First-principles data

We ran DFT (r2SCAN) on orthorhombic C2CoHo in Amm2 and found that its small-sphere absorption in water over the 400–700 nm range is 12 μm²/μm³ and its small-sphere absorption in water over the 700–1350 nm range is 8.4 μm²/μm³.
We ran r²SCAN+rVV10 on C14H18Br4GeN2 in Cmce and found that its energy above the convex hull is 136 meV per atom, its cohesive energy is 4.52 eV atom⁻¹ and its density ρ is 2.33 g/cm3.
When CB electrons in monoclinic FO3VZn in P21/m is calculated with r²SCAN+SOC (remark: The electrons are so heavy that they may hop rather than move in bands, which the calculation assumes), the Seebeck coefficient at 600 K and a carrier concentration of 1e+18 cm⁻³ is -818 uV/K, the Seebeck coefficient at 600 K and a carrier concentration of 1e+19 cm⁻³ is -620 uV/K, the Seebeck coefficient at 600 K and a carrier concentration of 1e+20 cm⁻³ is -423 uV/K and the Seebeck coefficient at 600 K and a carrier concentration of 1e+21 cm⁻³ is -234 uV/K.
We ran DFT (r2SCAN) on Sn-119 Mossbauer data on monoclinic Ge2S3Sc6Sn in C2/m and found that its δ(Sn) relative to CaSnO3 or SnO2 is 2.04 mm/s, its ΔEQ(Sn) is 1.24 mm/s, its principal EFG component Vzz at the Sn site is -13.2 ×10²¹ V/m² and its η of the EFG at Sn is 0.91.
When tetragonal O2Sc2Te in I4/mmm is calculated with HSE06+SOC, the intrinsic electrical conductivity in the a direction divided by the relaxation time at room temperature is 0.00044 ×10¹⁸ per Ω m s, the intrinsic electrical conductivity in the a direction divided by the relaxation time at 600 K is 0.19 ×10¹⁸ per Ω m s, the intrinsic electrical conductivity in the a direction divided by the relaxation time at 900 K is 1.7 ×10¹⁸ per Ω m s, the ratio of c-axis electrical conductivity to relaxation time at room temperature without doping is 8.5e-06 ×10¹⁸ per Ω m s, the ratio of c-axis electrical conductivity to relaxation time at 600 K without doping is 0.0033 ×10¹⁸ per Ω m s and the ratio of c-axis electrical conductivity to relaxation time at 900 K without doping is 0.027 ×10¹⁸ per Ω m s.
When cubic In2NSr6 in Fm-3m is calculated with DFT (r2SCAN), the shear modulus is 17 GPa and the E-modulus is 41 GPa.
When monoclinic ordered Cu2MgHf0.5Ti0.5O4 in C2 is calculated with hybrid DFT (HSE06), the computed E_gap with SO coupling is 2.97 eV, the density ρ is 5.69 g/cm3 and the energy relative to the most stable decomposition products is 19 meV per atom.
We ran DFT (r2SCAN) on monoclinic AlGe2Ni8 in C2/m and found that its average partial charge on nickel by Bader partitioning is -0.29 e, its average partial charge on aluminum by Bader partitioning is 1.95 e and its average partial charge on germanium by Bader partitioning is 0.17 e.